First-principles data

compound	symmetry	system	theory	remark	result
SrRuO(O₂)₂	P4/mcc	-	r²SCAN+U	-	mass density 5.24 g cm⁻³; formation energy ΔEcp relative to the most competing phases 56 meV atom⁻¹
Mg-Ni-Pd-Ga compound Mg₂NiPdGa₄	Amm2	-	DFT-r2SCAN	-	shear modulus 36.0 GPa; Young's modulus of elasticity 95.8 GPa; Poisson's ratio 0.33; mass density 6.35 g cm⁻³; bulk modulus 93.9 GPa; universal anisotropy factor AU 0.93
NbSTe	F4̄3m	-	DFT-PBEsol	-	near-Fermi-level density of states (DOS, window half-width ≈ 0.4 eV) 0.679 states/eV per atom
strontium calcium uranium arsenide Sr₂CaUAs₄	P2/m	-	DFT-HSE06	-	maximum magnitude of the atomic-sphere moment μ(U) 1.30 μ_B; maximum magnitude of the atomic-sphere moment μ(As) 0.17 μ_B
magnesium platinum silicide Mg₂PtSi₂	C2/m	-	DFT-r2SCAN	-	5d-projected local density of states at the Fermi level per eV per platinum atom 0.17; 3p-projected local density of states at the Fermi level per eV per silicon atom 0.36
MoSe2 on ZrSeS	-	-	r²SCAN+rVV10 with HSE06 band edges	this method failed a lab check: barrier for holes	valence band offset (bottom layer relative to the top layer) -0.598 eV
Li-Ag compound Li₂Ag	P6/mmm	(112̄0) surface	DFT-PBEsol	-	vacuum work function 3.40 eV
ordered In₁.₇₅Ga₀.₂₅O₃	C2/c	-	DFT-r2SCAN	-	shear modulus 68 GPa; Young's modulus of elasticity 179 GPa
strontium bismuth fluoride Sr₅Bi₃F	I4/mcm	-	r²SCAN+rVV10	-	mean on-site force constant Φii of Sr 61 N/m; mean on-site force constant Φii of Bi 65 N/m; mean on-site force constant Φii of F 64 N/m
CsSbTeO₆	Imma	-	DFT-r2SCAN	-	mass density 5.93 g cm⁻³; formation energy ΔEcp relative to the most competing phases -85 meV atom⁻¹; cohesive energy per atom 4.03 eV per atom
FeCo2NiN	P4/mmm	-	DFT-r2SCAN	-	imaginary part of the dielectric constant due to interband transitions at 0.5 eV 38; imaginary part of the dielectric constant due to interband transitions at 0.75 eV 36; imaginary part of the dielectric constant due to interband transitions at 1 eV 43; imaginary part of the dielectric constant due to interband transitions at 1.25 eV 35; imaginary part of the dielectric constant due to interband transitions at 1.5 eV 21; imaginary part of the dielectric constant due to interband transitions at 2 eV 18
calcium iron osmium oxide Ca₂FeOsO₆	Cm	-	r²SCAN+U	-	mass density 6.14 g cm⁻³; formation energy ΔEcp relative to the most competing phases 15 meV atom⁻¹